Task: estimate the r2SCAN meta-GGA result for AuAg2Pt3 [P-3m1].
Answer: imaginary part of the dielectric constant due to interband transitions at 3 eV 10 and imaginary part of the dielectric constant due to interband transitions at 5 eV 5.2

Task: estimate the r2SCAN+rVV10 result for a (0001) slab of Pt2KTe3 [R-3m].
Answer: surface ionization potential (IP) 3.66 eV